Simulation summary

r2SCAN with HSE06 band edges predicts that V_Na in KNaSmTaO5 [#129] (remark: 4f levels left out) has a (3+/2+) triple donor level above the valence band of 0.36 eV, a (3+/2+) triple donor level below the conduction band of 4.72 eV, a (0/−) acceptor level above the valence band of 1.15 eV and a (0/−) acceptor level below the conduction band of 3.93 eV.

DFT-r2SCAN predicts that Ga_In in amorphous O-In (40 at.% In, balance O) (averaged over sites) (remark: the same calculation in HSE06 failed its lab check; a learned potential made the glass) has a (+/0) donor level above the valence band of 0.05 eV.